Simulation summary

Compound; Symmetry; System; Theory; Remark; Result
As2HgO6; P-31m; carriers: electrons, level: amset-hse06, length: 40, thickness: 5, oxide: 1.5, gates: 1, supply: 1, off: -10; DEVSIM, from AMSET on HSE06's bands; -; on-state current of the n-type transistor 567 μA/μm
O6Se2Ti; P2_1/c; vanadium dopant on a Ti site; r2SCAN with HSE06 band edges; -; "(0/+) defect level above the top of the valence band 1.94 eV; (0/+) defect level below the bottom of the conduction band 2.09 eV; (-/0) defect level above the top of the valence band 2.81 eV; (-/0) defect level below the bottom of the conduction band 1.22 eV"
CsGdMnSe3; Cmcm; -; r2SCAN+rVV10; -; "centroid of the occupied Mn 3d PDOS (E_VBM = 0) -2.48 eV; n(Se 4p) per atom summed over filled states 4.9; centroid of the occupied Se 4p PDOS (E_VBM = 0) -1.89 eV"
CdNa2S4Zr; P2/m; -; r2SCAN; -; "Vzz at the Cd nucleus 7.59 ×10²¹ V/m²; cadmium electric field gradient (EFG) asymmetry parameter 0.00; Vzz at the Zr nucleus -3.94 ×10²¹ V/m²; zirconium electric field gradient (EFG) asymmetry parameter 0.25; absolute value of the nuclear quadrupole coupling constant of zirconium 16.8 MHz; highest Zr NQR frequency 4.97 MHz"
Ca3Si2P4; P21/c; at 300 K; r2SCAN; -; "phonon thermal conductivity 6.2 W m⁻¹ K⁻¹; κL (isotopically pure) 6.3 W m⁻¹ K⁻¹; lattice thermal conductivity including grain-boundary scattering (100 nm grains) 3.8 W m⁻¹ K⁻¹; thermal diffusivity of the lattice 3.8 mm²/s; volumetric specific heat at constant volume 1.66 MJ/(m³ K); heat-capacity-weighted anharmonic phonon linewidth as a percentage of frequency 0.81"
Rb2AsF6; Fm-3m; -; r2SCAN; -; average volume per atom 17.7 A^3/atom
MoO6Zr2; P-1; -; PBEsol+DMFT at 600 K, paramagnetic; -; "largest instantaneous local magnetic moment along one axis from DMFT 2.18 μ_B; largest long-lived local moment along one axis in paramagnetic DMFT 1.82 μ_B; DMFT band gap in the paramagnetic phase 0.57 eV"
Ag2GeTe2S; Cmc21; Sb on Ge's site, in the growth that favours it most; r2SCAN+rVV10 with HSE06 band edges; -; ΔEf(q = -1) with the Fermi energy at the VBM 0.89 eV
Gd2LiO6Ru; P2_1/c; -; r2SCAN; -; "maximum on-site magnetic moment 6.85 μ_B; saturation magnetic polarisation Js 0.00 T; FM stabilisation energy against the most favourable competing order -14 meV per magnetic atom"
B2GaP3; Cm; S_P (site 2 of 6), substitution level 1/12; PBEsol; -; substitutional energy 1.07 eV
LaPdZn; Pnma; -; PBEsol; -; formation enthalpy -0.67 eV atom⁻¹
LaAuSn; P63mc; holes; r2SCAN + SOC; The undoped crystal's own electrons and holes change the coefficient by 10 μV/K or more up to 10²⁰ per cm³ at 300 K, up to 10²⁰ at 600 K and up to 10²⁰ at 900 K, and the second set's often at heavier doping and lower temperature too. Those values, of which some even have their sign reversed, hang on the overlap, and on giving electrons and holes the same relaxation time. r2SCAN can close a real gap; "absolute Seebeck coefficient S(T = 300 K) at doping level N = 1e+18 cm⁻³ -22 uV/K; absolute Seebeck coefficient S(T = 300 K) at doping level N = 1e+19 cm⁻³ -20 uV/K; absolute Seebeck coefficient S(T = 300 K) at doping level N = 1e+20 cm⁻³ 9 uV/K; absolute Seebeck coefficient S(T = 300 K) at doping level N = 1e+21 cm⁻³ 24 uV/K"
Ti3Pt4; I4/mmm; -; PBEsol; -; formation enthalpy -0.82 eV atom⁻¹
FKO3Se; P-3m1; -; r2SCAN shifted to the HSE06 gap; -; "photon energy hν at the 1 per micron onset of direct absorption 6.47 eV; calculated absorption onset energy minus bandgap 0.79 eV; photon energy hν at the 10 per micron onset of direct absorption 7.23 eV; α_direct at λ = 589 nm 0.00 per μm; ideal PCE at 0.5 μm absorber thickness (direct transitions only) 0.0 %"
CaLaPt2; Amm2; -; PBEsol + SOC; -; "superconducting critical temperature Tc at μ* = 0.10 0.00 K; superconducting critical temperature Tc at μ* = 0.16 0.00 K"
Au3Hf4Os4Ti2; I4/mmm; -; r2SCAN; -; bulk modulus K 195 GPa
In3Pd2Sn(111) surface; Pn-3m; -; r2SCAN; -; γ_surf 0.81 J/m²
Cu2Hg2Sc2TeS5; P1; -; PBEsol; doubtful; reciprocal of the direction-averaged inverse hole effective mass 1.009 mₑ
Fe2Mn3Si3; P6_3/mcm; -; r2SCAN; -; "phonon cut-off frequency ν_max 429 1/cm; phonon band centre 256 1/cm; ΘD from the first moment of the phonon DOS 491 K; widest gap in the phonon density of states 14 1/cm; zero-point vibrational energy 47.6 meV per atom; specific heat cv at 298 K 0.482 J g⁻¹ K⁻¹"
Pb3Cd2Te5; R-3m; -; PBEsol; -; average volume per atom 30.7 A^3/atom
AgBiS4Zr; Imma; p-type transport; HSE06 + SOC; -; "absolute Seebeck coefficient S(T = 300 K) at doping level N = 1e+18 cm⁻³ 504 uV/K; absolute Seebeck coefficient S(T = 300 K) at doping level N = 1e+19 cm⁻³ 311 uV/K; absolute Seebeck coefficient S(T = 300 K) at doping level N = 1e+20 cm⁻³ 143 uV/K; absolute Seebeck coefficient S(T = 300 K) at doping level N = 1e+21 cm⁻³ 35 uV/K"
C10H9ClN2O6; P-1; -; r2SCAN+rVV10; -; "Vzz at the Cl nucleus 38.6 ×10²¹ V/m²; chlorine electric field gradient (EFG) asymmetry parameter 0.21; absolute value of the nuclear quadrupole coupling constant of chlorine 76.3 MHz; highest Cl NQR frequency 38.4 MHz"
Al4AsP3; R3m; -; r2SCAN; -; "lowest q = 0 optical phonon frequency ν_opt (minus sign if imaginary) 74.59 1/cm; one-third of the trace of the high-frequency dielectric tensor 7.532; direction-averaged n(0) 2.744; optical anisotropy Δn (ne − no) 0.001"
Sc2V3O8; C2/m; -; r2SCAN; -; "maximum on-site magnetic moment 1.38 μ_B; saturation magnetic polarisation Js 0.00 T; FM stabilisation energy against the most favourable competing order -15 meV per magnetic atom"